Simulation summary

compound, symmetry, theory, result
TaV2B, Cmcm, r2SCAN, interband ε2 (3 eV) 19; interband ε2 (5 eV) 13
Al2AgSc, "Pnma, orthorhombic", r2SCAN, interband ε2 (3 eV) 14; interband ε2 (5 eV) 9.3
Al3Zn5Ca2, "P-4m2, tetragonal", r2SCAN, interband ε2 (0.5 eV) 59; interband ε2 (0.75 eV) 35; interband ε2 (1 eV) 28; interband ε2 (1.25 eV) 12; interband ε2 (1.5 eV) 14; interband ε2 (2 eV) 19
Al4CuPd3Ca2, "P-4m2, tetragonal", r2SCAN, interband ε2 (0.5 eV) 123; interband ε2 (0.75 eV) 69; interband ε2 (1 eV) 38; interband ε2 (1.25 eV) 25; interband ε2 (1.5 eV) 16; interband ε2 (2 eV) 9.1
Bi4Pt3PdBa2, "P-4m2, tetragonal", r2SCAN+rVV10, interband ε2 (0.5 eV) 64; interband ε2 (0.75 eV) 35; interband ε2 (1 eV) 22; interband ε2 (1.25 eV) 22; interband ε2 (1.5 eV) 15; interband ε2 (2 eV) 9.7
Cu2Pt5Pd5, "C2/m, monoclinic", r2SCAN, interband ε2 (0.5 eV) 165; interband ε2 (0.75 eV) 90; interband ε2 (1 eV) 57; interband ε2 (1.25 eV) 41; interband ε2 (1.5 eV) 31; interband ε2 (2 eV) 20
PtSr2Br, "P21/m, monoclinic", r2SCAN+rVV10, interband ε2 (3 eV) 4.6; interband ε2 (5 eV) 3.5
TmPt3, Pm-3m, r2SCAN, interband ε2 (0.5 eV) 12; interband ε2 (0.75 eV) 17; interband ε2 (1 eV) 14; interband ε2 (1.25 eV) 23; interband ε2 (1.5 eV) 16; interband ε2 (2 eV) 16
CuMgLa, "C2/m, monoclinic", r2SCAN, interband ε2 (0.5 eV) 81; interband ε2 (0.75 eV) 42; interband ε2 (1 eV) 31; interband ε2 (1.25 eV) 25; interband ε2 (1.5 eV) 22; interband ε2 (2 eV) 16
InRh4As3, "Imm2, orthorhombic", r2SCAN, interband ε2 (0.5 eV) 16; interband ε2 (0.75 eV) 33; interband ε2 (1 eV) 44; interband ε2 (1.25 eV) 29; interband ε2 (1.5 eV) 22; interband ε2 (2 eV) 21
InRh2Y2, "C2/c, monoclinic", r2SCAN, interband ε2 (0.5 eV) 74; interband ε2 (0.75 eV) 45; interband ε2 (1 eV) 32; interband ε2 (1.25 eV) 25; interband ε2 (1.5 eV) 23; interband ε2 (2 eV) 17
AuPtMg2, "P4/mmm, tetragonal", r2SCAN, interband ε2 (3 eV) 5.9; interband ε2 (5 eV) 3.2
Zn9Ir2La3, "Immm, orthorhombic", r2SCAN, interband ε2 (0.5 eV) 90; interband ε2 (0.75 eV) 58; interband ε2 (1 eV) 44; interband ε2 (1.25 eV) 32; interband ε2 (1.5 eV) 24; interband ε2 (2 eV) 16
Ba3SrMg8, R3m, r2SCAN, interband ε2 (3 eV) 6.7; interband ε2 (5 eV) 1.9
Mg4PtCu, I422, r2SCAN, interband ε2 (0.5 eV) 94; interband ε2 (0.75 eV) 45; interband ε2 (1 eV) 30; interband ε2 (1.25 eV) 26; interband ε2 (1.5 eV) 21; interband ε2 (2 eV) 14
ordered SrAu2Ga0.5Al1.5, "P-4m2, tetragonal", r2SCAN, interband ε2 (3 eV) 5.4; interband ε2 (5 eV) 6.1
Sc4SiCSb, "Cmcm, orthorhombic", r2SCAN, interband ε2 (0.5 eV) 18; interband ε2 (0.75 eV) 18; interband ε2 (1 eV) 21; interband ε2 (1.25 eV) 14; interband ε2 (1.5 eV) 13; interband ε2 (2 eV) 15
Bi2Pd5Ca, "Immm, orthorhombic", r2SCAN, interband ε2 (0.5 eV) 66; interband ε2 (0.75 eV) 55; interband ε2 (1 eV) 35; interband ε2 (1.25 eV) 27; interband ε2 (1.5 eV) 21; interband ε2 (2 eV) 16
Pd6AuZn5, Immm, r2SCAN, interband ε2 (0.5 eV) 65; interband ε2 (0.75 eV) 21; interband ε2 (1 eV) 17; interband ε2 (1.25 eV) 16; interband ε2 (1.5 eV) 15; interband ε2 (2 eV) 13
Ba2Sb2As, "Immm, orthorhombic", r2SCAN+rVV10, interband ε2 (3 eV) 10; interband ε2 (5 eV) 6.7
Ni5Cr3, "Cmmm, orthorhombic", r2SCAN, interband ε2 (0.5 eV) 93; interband ε2 (0.75 eV) 59; interband ε2 (1 eV) 43; interband ε2 (1.25 eV) 36; interband ε2 (1.5 eV) 29; interband ε2 (2 eV) 30
AlPt2PdZr3Mg2, "Amm2, orthorhombic", r2SCAN, interband ε2 (0.5 eV) 76; interband ε2 (0.75 eV) 28; interband ε2 (1 eV) 29; interband ε2 (1.25 eV) 32; interband ε2 (1.5 eV) 36; interband ε2 (2 eV) 23
BiZrHfAs, "P-6m2, hexagonal", r2SCAN, interband ε2 (3 eV) 19; interband ε2 (5 eV) 9.4
RuMg2La2, "I4/mmm, tetragonal", r2SCAN, interband ε2 (3 eV) 11; interband ε2 (5 eV) 4.4